DFT results

Bi3O4F (R-3m) was studied in r2SCAN meta-GGA, where its r2SCAN E$_g$ w/o SOC equals 2.69 eV. Within r²SCAN+rVV10 with HSE06 band edges, a Ba-site vacancy in orthorhombic barium zinc antimonide Ba$_2$ZnSb$_2$ (Ibam) is found to have an E(0/-1) - E$_{VBM}$ of 0.02 eV, an E$_{CBM}$ - E(0/-1) of 0.78 eV, an E(-1/-2) - E$_{VBM}$ of 0.07 eV and an E$_{CBM}$ - E(-1/-2) of 0.72 eV. TbAs (Fm-3m) was studied in r2SCAN meta-GGA, where its heat of formation equals -1.82 eV/atom. Experimentally, it has a formation enthalpy of -75 kcal/mol, or -1.63 eV/atom (NaCl structure). cubic MgPo (magnesium polonide) (F$\bar{4}$3m) was studied in strained cells' stresses (r²SCAN+rVV10), where its longitudinal modulus M passed to AMSET equals 48 GPa. Within r²SCAN+U, Rb₂MoOF₅ (I4mm, #107) is found to have a Mo quadrupolar coupling magnitude of 1.37 MHz, a highest ν$_{NQR}$(Mo) of 0.412 MHz, an electric field gradient V$_{zz}$ at O of -5.80 ×10²¹ V/m², an EFG asymmetry (O) of 0.00, an O quadrupolar coupling magnitude of 3.59 MHz and a highest ν$_{NQR}$(O) of 1.08 MHz. the Zn$_2$SnO$_4$(010) (Imma) [spinel (110)]/InP(110) (F$\bar{4}$3m) interface was studied in r²SCAN+rVV10, where its separation work equals 1.71 J m-2, its shortest interatomic distance across the interface equals 2.10 angstrom and its interface dipole barrier equals -0.0460 eV. The (021) surface of Sc2Zn3 (Cmcm) (ending in Zn over Sc) was studied in r2SCAN meta-GGA, where its γ$_{surf}$ equals 1.67 J m-2. Within r2SCAN meta-GGA, Cd5Pb3Sn2Se4Te6 (C2) (remark: doubtful: the gap is so narrow that the bands may be inverted) is found to have a hole conductivity effective mass (directional harmonic mean) of 0.282 m_0. Electron carriers in rhombohedral Be$_2$BO$_3$F (R$\bar{3}$c) was studied in HSE06 + spin-orbit coupling, where its thermoelectric power (TEP) at 600 K with doping of 1e+18 per cubic centimetre equals -522 uV/K, its thermoelectric power (TEP) at 600 K with doping of 1e+19 per cubic centimetre equals -325 uV/K and its thermoelectric power (TEP) at 600 K with doping of 1e+20 per cubic centimetre equals -145 uV/K. Within r²SCAN+U on a learned potential's paths, O interstitial migration in tetragonal magnesium vanadium oxide Mg$_2$VO$_4$ (I4$_1$/amd) (ion charge: -2, path: the easiest) is found to have a migration energy of 0.13 eV. triclinic TaSbF$_{10}$ (P$\bar{1}$) was studied in r²SCAN+rVV10, where its calculated energy gap equals 5.92 eV. Within r²SCAN+rVV10, monoclinic C$_{20}$H$_{14}$Br$_2$ (P2$_1$/c) is found to have a nearest-neighbour C–H distance of 1.08 angstrom, a minimum C–C interatomic distance of 1.37 angstrom and a nearest-neighbour C–Br distance of 1.90 angstrom. SnS(100) (Pnma)/SiGe(110) (F$\bar{4}$3m) was studied in r²SCAN+rVV10 with HSE06 band edges, where its VBO (film − the substrate) equals -0.488 eV. Within r²SCAN + spin-orbit coupling, holes in TeSe3O (P1) (remark: The undoped crystal's own electrons and holes change the coefficient by 10 μV/K or more up to 10¹⁸ per cm³ at 900 K, and the second set's often at heavier doping and lower temperature too. Those values hang on the gap, and on giving electrons and holes the same relaxation time. r2SCAN usually makes a gap too narrow. HSE06 gives these bands a gap of 1.97 eV) is found to have a largest ratio of power factor to scattering time at 300 K of 9.9 ×10¹⁰ W/(m K² s), a largest ratio of power factor to scattering time at 600 K of 15 ×10¹⁰ W/(m K² s) and a largest ratio of power factor to scattering time at 900 K of 15 ×10¹⁰ W/(m K² s). Within HSE06 hybrid DFT, tetragonal scandium tin selenide Sc$_4$SnSe$_3$ (I4/mmm) is found to have a calculated E$_g$^SOC of 0.00 eV. cubic calcium tin oxide Ca$_6$Sn$_2$O (Fm$\bar{3}$m) was studied in r2SCAN meta-GGA, where its ⟨V$_{Bader}$⟩(Ca) equals 16.0 Å³, its ⟨V$_{Bader}$⟩(Sn) equals 56.7 Å³ and its ⟨V$_{Bader}$⟩(O) equals 16.2 Å³. Within r2SCAN meta-GGA, monoclinic palladium tin antimonide Pd$_3$SnSb (Cm) is found to have a C$_{abs}$/V of a small sphere in water (400–700 nm) of 20 μm²/μm³ and a C$_{abs}$/V of a small sphere in water (700–1350 nm) of 5.0 μm²/μm³. rhombohedral MgGeSe$_2$ (R$\bar{3}$m) was studied in HSE06 hybrid DFT, where its calculated minimum vertical gap between the valence and conduction bands equals 1.54 eV and its calculated E$_g$^SOC equals 1.20 eV. Within r2SCAN meta-GGA, tetragonal cesium thallium chloride Cs$_2$TlCl$_5$ (I4mm) is found to have an average electron effective mass of 0.70 m_0. tetragonal intermetallic RhPd$_2$Cu$_9$ (P4/mmm) was studied in r2SCAN meta-GGA, where its Rh 4d contribution to N(E$_F$) in states per eV per Rh atom equals 1.33, its Pd 4d contribution to N(E$_F$) in states per eV per Pd atom equals 0.21 and its Cu 3d contribution to N(E$_F$) in states per eV per Cu atom equals 0.23. F replacing O in orthorhombic Te$_2$SeO$_7$ (Pmn2$_1$) (2a site (0, 0.1, 0.13), in equilibrium with the host's decomposition products) was studied in r²SCAN+rVV10 with HSE06 band edges, where its formation energy with the Fermi level at midgap equals 0.13 eV. Cu3Sc2AlO6 (R-3c) was studied in r²SCAN, without spin-orbit coupling, averaged at 300 K, over all directions, where its mean hole effective mass m$_h$* equals 3.45 m_0. Within r²SCAN+rVV10, orthorhombic cesium lithium tantalum selenide Cs$_2$LiTaSe$_4$ (Fddd) is found to have an average Bader charge of Cs of 0.81 e, an average Bader charge of Li of 0.87 e, an average Bader charge of Ta of 1.79 e and an average Bader charge of Se of -1.07 e. triclinic Zr$_4$O$_5$N$_2$ (P1) was studied in r2SCAN meta-GGA, where its shear modulus μ equals 113 GPa, its Young's modulus equals 291 GPa, its transverse contraction ratio equals 0.28, its crystal density equals 5.97 g/cm3, its bulk modulus of elasticity equals 224 GPa and its universal anisotropy equals 0.32. orthorhombic magnesium manganese boride MgMn$_2$B$_6$ (Immm) was studied in r2SCAN meta-GGA (remark: metallic, and in good metals electrons carry most of the heat), where its B/G equals 1.53, its longitudinal sound velocity equals 9.06 km s⁻¹, its speed of sound (transverse waves) equals 5.36 km s⁻¹, its average sound velocity equals 5.93 km s⁻¹, its Θ$_D$ equals 854 K and its minimum lattice thermal conductivity equals 2.6 W/(m K). InAs(110) (F$\bar{4}$3m)/InP(110) (F$\bar{4}$3m) was studied in r²SCAN+rVV10 with dielectric-dependent hybrid r²SCAN band edges (remark: this method missed its lab check), where its CBO (film − the substrate) equals -0.77 eV. In experiments on the interface of InP with InAs, the conduction band offset is 0.5 eV (InP's edge is the higher). Within r²SCAN shifted to the HSE06 gap, trigonal francium lutetium fluoride FrLu$_3$F$_{10}$ (P3m1) is found to have an E$_{onset}$ (direct absorption, α = 1/μm) of 9.12 eV, a calculated absorption onset relative to the band gap of 0.22 eV, an E$_{onset}$ (direct absorption, α = 10/μm) of 10.55 eV, a direct-transition absorption coefficient α(589 nm) of 0.00 per μm and an ideal solar cell efficiency for a 0.5 μm thick absorber with direct absorption only of 0.0 %. Within r2SCAN meta-GGA, monoclinic NbSr$_7$Si$_2$N$_9$ (P2$_1$/m) is found to have a shear modulus μ of 50.7 GPa, a Young's modulus of 129 GPa, a transverse contraction ratio of 0.27, a crystal density of 4.73 g/cm3, a bulk modulus of elasticity of 91.4 GPa and a universal anisotropy of 0.39. Within r2SCAN meta-GGA, Cu2Mg(PO4)2 (P1) is found to have a bulk modulus B$_0$ of 91 GPa. Within r²SCAN+U, trigonal lanthanum nickel iridium oxide LaNiIrO$_6$ (P312) (remark: elastically unstable) is found to have a second-order elastic constant C$_{11}$ of 206 GPa, a second-order elastic constant C$_{12}$ of 135 GPa, a second-order elastic constant C$_{13}$ of 101 GPa, a second-order elastic constant C$_{33}$ of 177 GPa, a second-order elastic constant C$_{44}$ of 48.0 GPa and a second-order elastic constant C$_{15}$ of -31.0 GPa. Within r2SCAN meta-GGA, Ni2Rh3Pt3 (Pmmm) is found to have a magnetic moment on the nickel atom of 1.02 μB. Sn replacing P (4-fold site) in triclinic strontium zinc phosphide Sr$_2$Zn$_2$P$_3$ (P$\bar{1}$) (on 1 of 12 sublattice sites) was studied in r²SCAN+rVV10 (remark: doubtful), where its M$_{tot}$ per cell equals 0.222 μB and its maximum local spin moment equals 0.038 μB.